Calculated properties

MoO3 (Pmc2_1, no. 26) by DFT-r2SCAN -> cell volume (16 atoms) 218.7 Å³
Ag4InSn2Sb (I4/mmm, no. 139) by DFT-HSE06 -> cell volume (16 atoms) 383.2 Å³, volume per atom 23.95 Å³
KBH4 (F-43m, no. 216) by DFT-r2SCAN -> cell volume (24 atoms) 334.6 Å³, volume per atom 13.94 Å³
W4O11 (P2/m, no. 10) by DFT-r2SCAN -> cell volume (15 atoms) 212.0 Å³, volume per atom 14.13 Å³
Ag2ZnSiSTe3 (Cm, no. 8) by DFT-r2SCAN -> cell volume (Z = 2) 438.1 Å³
In4AlPAs4 (R3m) by PBEsol0 -> cell volume (hexagonal axes) 778.6 Å³, number of formula units Z 3
Ba3Sr2Nb4O15 (P-3m1, no. 164) by DFT-r2SCAN -> cell volume (24 atoms) 336.2 Å³, volume per atom 14.01 Å³
NiFe2O2F4 (P42/mnm) by r2SCAN+U -> cell volume (Z = 2) 199.3 Å³, volume per atom 11.07 Å³
TiPtGe (P2_1/m, no. 11) by DFT-PBEsol -> cell volume (Z = 2) 91.22 Å³
Co3PdTe8 (C2/m, no. 12) by DFT-r2SCAN -> cell volume (24 atoms) 570.6 Å³, volume per atom 23.77 Å³
InSbTe3 (Cm) by PBE+D3(BJ) -> cell volume 308.5 Å³, number of formula units Z 2
ordered HgS0.5Te0.25Se0.25 (P-4m2, no. 115) by PET-OMat-S (machine-learned potential) -> cell volume (16 atoms) 484.8 Å³, volume per atom 30.30 Å³
LuScTaNbO8 (P2) by DFT-PBE -> cell volume (Z = 1) 148.0 Å³
Mn3InAl5 (Cmcm, no. 63) by DFT-r2SCAN -> cell volume (72 atoms) 1130 Å³
Hf9V4Si (P6_3/mmc, no. 194) by DFT-PBE -> cell volume 541.8 Å³, number of atoms in the cell 28
PdCuAuIn (F-43m, no. 216) by DFT-r2SCAN -> cell volume 257.3 Å³, number of formula units Z 4
antifluorite K2O by PET-MAD (a learned potential that was trained on r2SCAN), at its own relaxed structure and not DFT's -> cell volume 257.6 Å³, number of atoms in the cell 12
Th3SiC (Cmcm) by DFT-r2SCAN -> cell volume (20 atoms) 483.4 Å³
NaCl-type LiI by PET-OMAD-S (machine-learned potential) -> cell volume (8 atoms) 205.2 Å³, volume per atom 25.65 Å³
Mn4Zn3GaPb4 (Amm2) by DFT-r2SCAN (remark: not the ground state) -> cell volume (24 atoms) 481.3 Å³
Nb2Ru (P-3m1, no. 164) by DFT-r2SCAN -> cell volume 98.16 Å³, number of formula units Z 2, volume per atom 16.36 Å³
SrPtSn3 (I4mm) by DFT-r2SCAN -> cell volume 262.8 Å³, number of formula units Z 2
CaNi3In2 (P6/mmm, no. 191) by DFT-r2SCAN -> cell volume (6 atoms) 105.5 Å³
Hg3BiI3 (Pm, no. 6) by DFT-r2SCAN -> cell volume (7 atoms) 285.6 Å³